- Rb2NaCeCl6 in Fm-3m: HSE06 max abs(m) in Ce atomic spheres 0.98 μB
- RbCuCo2Br8 in P-3: HSE06 max abs(m) in Co atomic spheres 2.54 μB, max abs(m) in Cu atomic spheres 0.63 μB, max abs(m) in Br atomic spheres 0.10 μB
- F5 Fe1 Y1 in C2/c: HSE06 max abs(m) in Fe atomic spheres 3.45 μB
- In1 Mn2 O6 Sc1 in R3: HSE06 max abs(m) in Mn atomic spheres 4.07 μB
- Cr(BF4)2 in C2/c: HSE06 max abs(m) in Cr atomic spheres 3.21 μB
- Ba4 Mn1 O8 Ru1 in Cmmm: HSE06 max abs(m) in Mn atomic spheres 3.35 μB, max abs(m) in Ru atomic spheres 1.58 μB, max abs(m) in O atomic spheres 0.10 μB
- F6 Na1 Tl1 W1 in P-31c: HSE06 max abs(m) in W atomic spheres 0.95 μB
- CuGa2Se3S in P1: HSE06 max abs(m) in Cu atomic spheres 0.33 μB, max abs(m) in Se atomic spheres 0.16 μB
- Sr2VO4 in Pna21: HSE06 max abs(m) in V atomic spheres 0.72 μB
- Ba1 Mn1 O8 S2 in C2/m: HSE06 max abs(m) in Mn atomic spheres 4.25 μB
- Ni1 O6 Pa1 Ra2 in Fm-3m: HSE06 max abs(m) in Ni atomic spheres 1.44 μB
- I4 Li1 Mn1 Rb1 in I-4: HSE06 max abs(m) in Mn atomic spheres 4.56 μB
- Cl6 Mn1 Ni2 in C2/m: HSE06 max abs(m) in Mn atomic spheres 4.48 μB, max abs(m) in Ni atomic spheres 1.69 μB, max abs(m) in Cl atomic spheres 0.14 μB
- Al1 Ce2 N5 Ta1 in Cmc21: HSE06 max abs(m) in Ce atomic spheres 0.66 μB